1. Se-Si glass (11 at.% Si, balance Se): DFT-r2SCAN (remark: a learned potential made the glass) static dielectric constant 7.303
2. C9H11NO3 [P1], at 2 GPa: rVV10 calculated energy band gap 3.3 eV